First-principles data

## AlNi₁₂Zr₃ (space group P4/mmm, no. 123)
DFT (r2SCAN) results
magnetization M: 0.01 μ_B/atom

## In₄CdAs₄S (space group R3m, no. 160)
r2SCAN + spin-orbit coupling results
remark: The undoped crystal's own electrons and holes change the coefficient by 10 μV/K or more up to 10¹⁸ per cm³ at 300 K, up to 10¹⁹ at 600 K and up to 10²⁰ at 900 K, and the second set's often at heavier doping and lower temperature too. Those values, of which some even have their sign reversed, hang on the gap, and on giving electrons and holes the same relaxation time. r2SCAN usually makes a gap too narrow. HSE06 gives these bands a gap of 0.39 eV
σ_aa/τ at zero doping and T = 300 K: 0.14 ×10¹⁸ per Ω m s
σ_aa/τ at zero doping and T = 600 K: 0.70 ×10¹⁸ per Ω m s
σ_aa/τ at zero doping and T = 900 K: 1.5 ×10¹⁸ per Ω m s
ratio of c-axis electrical conductivity to relaxation time at 600 K without doping: 0.42 ×10¹⁸ per Ω m s
ratio of c-axis electrical conductivity to relaxation time at 900 K without doping: 0.99 ×10¹⁸ per Ω m s